Q: What does r²SCAN give for Sn4Pd2YbLi (Amm2)?
A: The distance to the convex hull is 21 meV per atom, the cohesive energy (E_coh) is 3.67 eV atom⁻¹, the D(E_F) is 0.43 per eV per atom, the bare linear specific-heat coefficient γ_b is 8.16 mJ/(mol K²), the crystal density is 8.25 g/cc and the ΔE_f with SOC is -0.558 eV atom⁻¹.

Task: estimate the r²SCAN result for ZnNi2Ta2 (P4/mbm).
Answer: distance to the convex hull 88 meV per atom, cohesive energy (E_coh) 5.51 eV atom⁻¹, D(E_F) 0.59 per eV per atom, bare linear specific-heat coefficient γ_b 7.00 mJ/(mol K²), crystal density 12.69 g/cc and ΔE_f with SOC -0.174 eV atom⁻¹

Q: What does r²SCAN give for PtTh2P2 (P6_3/mmc)?
A: The distance to the convex hull is 0.0 meV per atom, the cohesive energy (E_coh) is 6.48 eV atom⁻¹, the D(E_F) is 0.21 per eV per atom, the bare linear specific-heat coefficient γ_b is 2.50 mJ/(mol K²), the crystal density is 10.78 g/cc and the ΔE_f with SOC is -1.614 eV atom⁻¹.

Q: What does r²SCAN give for BaNi8P4 (I4/m)?
A: The distance to the convex hull is 5 meV per atom, the cohesive energy (E_coh) is 4.74 eV atom⁻¹, the D(E_F) is 0.57 per eV per atom, the bare linear specific-heat coefficient γ_b is 17.4 mJ/(mol K²) and the crystal density is 6.93 g/cc.